First-principles data

crystal	space group	system	theory	remark	result
Ba3Fe2PdO9	P-3m1	-	r²SCAN+U	-	ħω_p 1.02 eV; √⟨v_F²⟩ 0.87 ×10⁵ m/s; product of resistivity and mean free path 45.5 ×10⁻¹⁶ Ω m²; smallest intraband plasma frequency 0.61 eV; Drude plasma energy (maximum over directions) 1.18 eV; resistivity × MFP along the best axis 35.9 ×10⁻¹⁶ Ω m²
MgGa4O7	C2/c	-	DFT-r2SCAN	-	average Bader volume per Mg atom 5.0 Å3; average Bader volume per Ga atom 8.5 Å3; average Bader volume per O atom 15.4 Å3
KSbTe2S6	R3	-	r²SCAN+rVV10	-	calculated energy gap 1.2 eV
BaFeO₄Sr	Cmcm	neutral F interstitial (Fᵢ), 28 atoms/cell	PBEsol+DMFT	-	largest screened d-shell local moment in the paramagnetic phase 4.380 Bohr magnetons; maximum instantaneous local moment of a d shell 4.449 Bohr magnetons
AsAuOS	P2₁	substitutional Se on the As site (Se_As), 2a site, fractional coordinates 0.45, 0.39, 0.7, growth limit where the defect forms most readily	r²SCAN with HSE06 band edges	-	defect formation energy of the +1 charge state for EF at the valence band edge 0.85 eV; defect formation energy of the 0 charge state for EF at the valence band edge 1.54 eV; defect formation energy of the -1 charge state for EF at the valence band edge 3.06 eV
C₂PrRh	Amm2	electrons	r²SCAN + spin-orbit coupling	The undoped crystal's own electrons and holes change the coefficient by 10 μV/K or more up to 10²¹ per cm³ at 300 K, up to 10²¹ at 600 K and up to 10²¹ at 900 K, and the second set's often at heavier doping and lower temperature too. Those values hang on the overlap, and on giving electrons and holes the same relaxation time. r2SCAN can close a real gap	300 K Seebeck coefficient when doped to 1e+18 carriers per cubic centimeter -7 μV K⁻¹; 300 K Seebeck coefficient when doped to 1e+19 carriers per cubic centimeter -7 μV K⁻¹; 300 K Seebeck coefficient when doped to 1e+20 carriers per cubic centimeter -7 μV K⁻¹; 300 K Seebeck coefficient when doped to 1e+21 carriers per cubic centimeter -8 μV K⁻¹
AcNpSe₄Tl₂	P2/m	-	r²SCAN+rVV10	-	energy offset ΔE to the next same-spin valence band 0.22 eV
LaPt	Cmcm	-	DFT-r2SCAN	-	bulk elastic modulus 90 GPa
a-Si₁₉.₄Ge₈.₇Zn₄.₂Ti₂.₄O₆₅.₃	-	-	r²SCAN+rVV10	a learned potential made the glass	k_min(300 K) in the Cahill-Pohl model 0.84 W/m·K; Cahill-Pohl minimum thermal conductivity at high temperature 0.92 W/m·K; longitudinal speed of sound 4.58 km/s; shear sound velocity 2.77 km/s
P₂SeTe₂	C2/m	-	rVV10	-	highest Gamma-point phonon wavenumber of the calculated cell 299.8 cm⁻¹
CoRu₅V₄	P4/mmm	-	DFT-r2SCAN	-	R at λ = 450 nm 64 %; R at λ = 550 nm 62 %; R at λ = 633 nm 60 %; R at λ = 650 nm 60 %
Cl₆CsNaOs	C2	-	r²SCAN+rVV10 shifted to the HSE06 gap	-	589 nm refractive index for polarization 27° off the c-axis 1.81; principal refractive index at 589 nm (29° from a) 1.86; refractive index nb at 589 nm 1.89
CdS₄Sc₂	Fd3̄m	electrons	HSE06 + spin-orbit coupling	-	600 K Seebeck coefficient when doped to 1e+18 carriers per cubic centimeter -434 μV K⁻¹; 600 K Seebeck coefficient when doped to 1e+19 carriers per cubic centimeter -242 μV K⁻¹; 600 K Seebeck coefficient when doped to 1e+20 carriers per cubic centimeter -89 μV K⁻¹
Ba₄N₄V	P1̄	holes	r²SCAN + spin-orbit coupling	The undoped crystal's own electrons and holes change the coefficient by 10 μV/K or more up to 10¹⁹ per cm³ at 300 K, up to 10²⁰ at 600 K and up to 10²⁰ at 900 K, and the second set's often at heavier doping and lower temperature too. Those values, of which some even have their sign reversed, hang on the gap, and on giving electrons and holes the same relaxation time. r2SCAN usually makes a gap too narrow. HSE06 gives these bands a gap of 0.36 eV	600 K Seebeck coefficient when doped to 1e+18 carriers per cubic centimeter -10 μV K⁻¹; 600 K Seebeck coefficient when doped to 1e+19 carriers per cubic centimeter 16 μV K⁻¹; 600 K Seebeck coefficient when doped to 1e+20 carriers per cubic centimeter 161 μV K⁻¹; 600 K Seebeck coefficient when doped to 1e+21 carriers per cubic centimeter 61 μV K⁻¹
Au₉Mg₂Zn₃	C222	-	DFT-r2SCAN	-	ε2^inter(3 eV) 5.3; ε2^inter(5 eV) 4.6
Ga₂₀N₉P₁₂Pb	Cm	-	DFT (LDA)	-	calculated energy separation between the highest filled and lowest empty states 0.000 eV
TiNiIr	P63/mmc	-	PBEsol + spin-orbit coupling	-	unscreened plasma frequency 3.9 eV; Fermi-surface rms of the electron group velocity 0.35 ×10⁶ m/s; electronic density of states N(EF) for both spin directions 0.63 per eV per atom; electron–phonon coupling constant λ 0.33; transport EPC parameter 0.34; phonon energy at which the cumulative transport electron-phonon coupling reaches half its total 19 meV
InK₂P₂S₇	C2/m	-	r²SCAN+rVV10 shifted to the HSE06 gap	-	long-wavelength limit of the optical refractive index n∞ 2.15; electronic dielectric constant 4.60; index of refraction at 589 nm 2.24; Δn (long-wavelength limit) 0.147; optical anisotropy Δn (589 nm) 0.167; Abbe's number 17
C₄MoTi₄	I4/m	-	DFT-r2SCAN	-	average Bader volume per Ti atom 8.7 Å3; average Bader volume per Mo atom 16.9 Å3; average Bader volume per C atom 12.2 Å3
AgCd₂InS₄	I4̄2m	-	r²SCAN+rVV10 shifted to the HSE06 gap	-	calculated absorption edge offset above Eg 0.10 eV; direct absorption onset at α = 10 μm⁻¹ 3.17 eV; α_dir(589 nm) 4.2 per μm; maximum theoretical PV efficiency for a 0.5-micrometer-thick absorber (direct absorption only) 25.1 %
Rh₂Sc₄Zn	R3̄m	-	DFT-r2SCAN	-	lightness in the CIE L*a*b* color space 71; CIELAB red-green coordinate a* 7; b* coordinate in CIELAB colour space 3; chroma C* 8
nickel pyrovanadate	P2₁/c	for T = 300 K	r²SCAN+U	-	lattice thermal conductivity 8.4 W/m·K; lattice thermal conductivity without isotope scattering 8.4 W/m·K; κL at 100 nm grain size 4.8 W/m·K; lattice contribution to the thermal diffusivity 3.2 mm²/s; isochoric volumetric heat capacity 2.66 MJ/(m³ K); Cv-weighted anharmonic phonon linewidth as % of frequency 1.5
Hf3NiRh2Ga2Al	Amm2	-	DFT-r2SCAN	-	DOS at EF with SOC 0.50 per eV per atom
BaMg2(AsO4)2	R-3	-	DFT-r2SCAN	-	electron band mass 0.46 m_e